Calculated properties

Crystal; Symmetry; System; Functional; Remark; Result; observed
Ba3As2P4O16; C2/c; substitutional Sn on the As site (Sn_As); r2SCAN with HSE06 band edges; further charges may be stable; free-to-bound emission linewidth at 300 K (electron capture in charge state 0) 0.83 eV; -
Tl2Po3; C2/c; -; r2SCAN+rVV10; -; "average QTAIM charge of Tl 0.37 e; average QTAIM charge of Po -0.25 e"; -
HfGe; Cmcm; -; r2SCAN meta-GGA; -; "colour parameter L* 77; redness (a*) -2; colour coordinate b* 4; CIELAB chroma C* 4"; -
CdSn2As2; R-3m; -; r2SCAN+rVV10; -; "width of the photon-energy interval showing hyperbolic behaviour 0.00 eV; chroma √(a*² + b*²) 7; CIELAB L* 82; a* 0.00; b* -7; smallest eigenvalue of the plasma frequency tensor 4.53 eV"; -
Y2Mn7B3; P6/mmm; -; r2SCAN meta-GGA; -; formation enthalpy -0.24 eV/atom; -
Ti4GaSn; C2/m; -; r2SCAN meta-GGA; -; electronic DOS at the Fermi energy 0.57 per eV per atom; -
platinum diselenide; P-3m1; -; optB86b-vdW; -; calculated E_g 0.00 eV; PtSe2 (1T, P-3m1): band gap 0.62 eV (film, bilayer, scanning tunneling spectroscopy)
monoclinic hafnia; -; Sn-vacancy pair (Sn_Hf–Va_O); HSE06 hybrid DFT; -; "pair binding energy (isolated defects minus complex) for Sn_Hf[0] + Va_O[2+] → (Sn_Hf-Va_O)[2+] 0.38 eV; pair binding energy (isolated defects minus complex) for Sn_Hf[0] + Va_O[0] → (Sn_Hf-Va_O)[0] 1.99 eV; pair binding energy (isolated defects minus complex) for Sn_Hf[1−] + Va_O[0] → (Sn_Hf-Va_O)[1−] 2.09 eV; pair binding energy (isolated defects minus complex) for Sn_Hf[2−] + Va_O[0] → (Sn_Hf-Va_O)[2−] 1.33 eV"; -
HoNi4B; P6/mmm; -; r2SCAN meta-GGA; -; "electrical resistivity along the a axis at 300 K 29 μΩ cm; ρ_c(300 K) 10 μΩ cm"; -
hexagonal TlNiF3; -; -; r2SCAN+U; -; bulk elastic modulus 75 GPa; -
AgSn2Te3; Immm; -; r2SCAN+rVV10; -; calculated E_g 0.00 eV; -
CaPdPtGa2; I-4m2; -; r2SCAN meta-GGA; -; "free-carrier plasma frequency 4.68 eV; root-mean-square Fermi velocity 5.70 ×10⁵ m/s; figure of merit ρ_0λ 14.4 ×10⁻¹⁶ Ω m²; minimum unscreened plasma frequency 4.42 eV; highest plasma frequency ω_p in any direction 5.15 eV; best-axis ρλ 14.0 ×10⁻¹⁶ Ω m²"; -
CsLiHfSe3; Cmcm; -; r2SCAN+rVV10; -; "Li quadrupolar coupling constant C_Q (absolute value) 0.019 MHz; highest Li NQR frequency 0.009 MHz; Hf-site V_zz 6.88 ×10²¹ V/m²; quadrupole asymmetry parameter for hafnium 0.16; Hf quadrupolar coupling constant C_Q (absolute value) 561 MHz; highest Hf NQR frequency 120 MHz"; -
ScSi(111) [Cmcm] on top of ZrSiO4(110) [I41/amd]; -; -; r2SCAN+rVV10; -; "shortest interatomic distance across the interface 1.85 Å; interfacial dipole 0.03 eV"; -
ScZrP2; P4/mmm; -; DFT (PBEsol); -; elastic-constant Debye temperature T_D 517.1 K; -
K2LiTiAs2; Ibam; evaluated at temperature T = 300 K; r2SCAN+rVV10; -; "ω at 50% κ_ph accumulation (100 nm grains) 63 cm^-1; ω at 90% κ_ph accumulation (100 nm grains) 133 cm^-1"; -
Cs4TlCa3Br12; Im-3m; -; r2SCAN+rVV10; -; effective mass of electrons 2.30 m₀; -
Y2ScZrSb4; P2/m; -; r2SCAN+rVV10; -; ρλ along the worst axis 26.9 ×10⁻¹⁶ Ω m²; -
ordered MgTe0.5Se0.5; R3m; -; r2SCAN+rVV10; -; "elastic modulus c11 68.1 GPa; elastic modulus c12 32.8 GPa; elastic modulus c13 29.0 GPa; elastic modulus c33 73.7 GPa; elastic modulus c44 12.7 GPa; elastic modulus c14 -6.2 GPa"; -
Nb4Ge3; Pnma; -; r2SCAN meta-GGA; -; V/N 16.8 Å³/atom; -
ordered Ga0.5Al0.5S; P-6m2; -; B1WC; -; calculated E_g (direct) 3.133 eV; -
AlCrO3; R-3; at 300 K; r2SCAN+U; -; "ω at 50% κ_ph accumulation (100 nm grains) 174 cm^-1; ω at 90% κ_ph accumulation (100 nm grains) 373 cm^-1"; -
AgOF; -; slab cut parallel to the (010) plane, ~10 Å thick, indexed on the ordered crystal's axes, outermost Ag replaced by Au; DFT (PBEsol); -; electron affinity χ 5.86 eV; -
V3Ru4Cu; R-3m; -; r2SCAN meta-GGA; -; "ε_1 at 633 nm 6.7; imaginary part of the dielectric constant at a wavelength of 633 nm 48"; -